Mn-Ru-Ag compound Mn$_{2}$RuAg (#129) / r2SCAN / unit cell volume (Z = 2) 118.5 Å³
Sr$_{2}$Ga$_{2}$S$_{5}$ (strontium gallium sulfide) (#61) / r2SCAN / unit cell volume 1698 Å³ / number of formula units Z 8
K2CdGeO4 (I-4) / HSE06 / volume of the unit cell 273.5 Å³ / number of atoms in the cell 16
Be$_{2}$SnO$_{4}$ (beryllium tin oxide) (#148) / r2SCAN / unit cell volume (hexagonal axes) 1314 Å³ / number of atoms in the cell 126
LaNdAsTe (#11) / PBE / unit cell volume (Z = 2) 246.6 Å³
ZrTeFI (#6) / PET-MAD-S 1.6+D3(BJ) (machine-learned potential) / unit cell volume (Z = 2) 200.3 Å³ / volume per atom 25.04 Å³
TiNb$_{2}$Te$_{4}$Se$_{2}$ (#160) / r²SCAN+rVV10 / cell volume V (hexagonal axes, Z = 3) 695.0 Å³ / volume per atom 25.74 Å³
AlB$_{4}$P$_{5}$ (#160) / TM / unit cell volume (hexagonal axes) 387.5 Å³ / number of formula units Z 3
La-Rh-In compound LaRhIn (#189) / PBEsol / volume of the unit cell 202.0 Å³ / number of formula units Z 3
Ta$_{3}$Te$_{4}$ (tantalum telluride) (#176) / r2SCAN / conventional cell volume (Z = 2) 366.2 Å³ / volume per atom 26.16 Å³
Pb$_{4}$SSe$_{2}$Te (#123) / SevenNet-0 (machine-learned potential) / conventional cell volume (8 atoms) 246.2 Å³
Sc$_{3}$In$_{3}$Al$_{2}$N$_{8}$ (scandium indium aluminum nitride) (#10) / r²SCAN+D3(BJ) / unit cell volume (16 atoms) 175.9 Å³
Rb$_{2}$RhCo$_{2}$S$_{4}$ (rubidium rhodium cobalt sulfide) (#69) / PBEsol / volume of the unit cell 787.1 Å³ / number of atoms in the cell 36 / volume per atom 21.86 Å³
GeTe (Fmmm) / r²SCAN+rVV10 / cell volume 429.6 Å³ / number of formula units Z 8 / volume per atom 26.85 Å³
Ru$_{2}$Si (ruthenium silicide) (#62) / optB86b-vdW / volume of the unit cell (Z = 4) 157.2 Å³
In$_{4}$Sb$_{3}$As (#215) / PBE / volume of the unit cell 280.5 Å³ / number of formula units Z 1
Ni-Ga compound Ni$_{2}$Ga (#164) / r2SCAN / cell volume V 68.28 Å³ / number of atoms in the cell 6
half-Heusler DyAuPb / PBEsol / unit cell volume 311.3 Å³ / number of formula units Z 4
Al2GaInP2Sb2 (P2, monoclinic) / PET-MAD-S 1.6 (machine-learned potential) / unit cell volume 206.8 Å³ / number of atoms in the cell 8
Na$_{2}$Au$_{2}$TeSe (#99) / LDA / unit cell volume 131.0 Å³ / number of formula units Z 1
TiTaP$_{2}$ (titanium tantalum phosphide) (#164) / r2SCAN / volume of the unit cell (4 atoms) 62.96 Å³ / volume per atom 15.74 Å³
TaNb$_{3}$As$_{4}$Se$_{4}$ (#5) / MACE-MPA-0 (machine-learned potential) / volume of the conventional unit cell 453.5 Å³ / number of atoms in the cell 24 / volume per atom 18.89 Å³
Sb$_{3}$O$_{3}$Se (#148) / r2SCAN / unit cell volume (hexagonal axes, Z = 6) 836.6 Å³ / volume per atom 19.92 Å³
Y-Co-In-Ga compound Y$_{4}$Co$_{4}$InGa (#83) / HISS (remark: doubtful: it relaxed to a cell whose proportions differ from the given one's by over 8%) / cell volume V 211.3 Å³ / number of atoms in the cell 10 / volume per atom 21.13 Å³
Pd-Ni-Zn compound Pd$_{2}$NiZn (#25) / PBEsol / cell volume V 53.09 Å³ / number of atoms in the cell 4
W-Mo-Mn compound W$_{3}$MoMn$_{8}$ (#156) / r2SCAN / unit-cell volume 145.8 Å³ / number of formula units Z 1
Ga3AlAs2Bi2 (P3m1) / r2SCAN / cell volume V (8 atoms) 217.5 Å³
Ti3Si21N32 (P-6) / HSE06 / cell volume V (56 atoms) 584.6 Å³ / volume per atom 10.44 Å³
ordered In$_{0.25}$Ga$_{0.75}$As (#156) / LDA / volume of the conventional unit cell (16 atoms) 376.7 Å³ / volume per atom 23.54 Å³
Fe2TmSi2 (I4/mmm, tetragonal) / PBE / volume of the conventional unit cell (10 atoms) 149.2 Å³ / volume per atom 14.92 Å³
Tl9Sb2AsS9 (P3m1) / PBE / unit-cell volume 632.0 Å³ / number of formula units Z 1 / volume per atom 30.10 Å³
Ag (Fm-3m) / PET-OMAD-S (machine-learned potential) / cell volume V (4 atoms) 66.41 Å³